* Na2CN2 [C2/m]: RPA@r2SCAN ΔHf -0.53 eV/atom
* Heusler Pd2HfAl: DFT (LDA) ΔHf -0.84 eV/atom
* SrGe3Si4 [R-3m]: DFT-PBEsol ΔHf -0.16 eV/atom
* GaPSe2S2 [P222]: DFT-HSE06 ΔHf -0.42 eV/atom
* Ti2WSi2 [P4/mbm]: DFT-HSE06 ΔHf -0.74 eV/atom
* Ti5RhIr4 [P4/mmm]: DFT-r2SCAN ΔHf -0.91 eV/atom
* Sn2ZnO3 [P21/m]: SevenNet-l3i5 (machine-learned potential) ΔHf -1.15 eV/atom
* ZnAlSiN3 [Cm]: DFT-r2SCAN ΔHf -1.14 eV/atom
* ordered Mg0.25Cd0.25Zn0.5S [I-42m]: DFT-r2SCAN ΔHf -1.09 eV/atom
* Sc3IrRuTl [I4/mmm]: DFT-PBEsol ΔHf -0.69 eV/atom
* FeCoGa2 [P4/mmm]: DFT-r2SCAN ΔHf -0.06 eV/atom
* Pb3ZrO5 [P4/nmm]: r2SCAN+rVV10 ΔHf -2.03 eV/atom
* CaSe3 [Aea2]: MACE-MPA-0 (machine-learned potential) ΔHf -0.87 eV/atom
* Sc2InSi2 [P4/mbm]: DFT-r2SCAN ΔHf -0.64 eV/atom
* orthorhombic LaRhO3: r2SCANh ΔHf -2.44 eV/atom
* Sr2AgZn4Sn3 [P-4m2]: DFT-r2SCAN ΔHf -0.38 eV/atom
* Gd3Si2S8Br [C2/c]: DFT-r2SCAN ΔHf -1.67 eV/atom
* CoSn4 [P4/mmm]: DFT-r2SCAN ΔHf 0.09 eV/atom
* Nb5Ru6Pt [Immm]: r2SCAN+SOC (remark: doubtful: it includes the strain energy of another functional's geometry) ΔHf -0.31 eV/atom
* Li2PaRuO6 [R-3]: DFT-r2SCAN ΔHf -2.41 eV/atom
* BaNiAlSi2 [R-3m]: DFT-r2SCAN ΔHf -0.46 eV/atom
* SrSiTeO6 [P312]: DFT-HSE06 ΔHf -2.17 eV/atom
* BaPtIrSi2 [I-4m2]: DFT (LDA) (remark: doubtful: it includes the strain energy of another functional's geometry) ΔHf -0.76 eV/atom
* Cs3MgInSn3 [P2_1/m], spin polarization neglected: DFT-r2SCAN ΔHf -0.34 eV/atom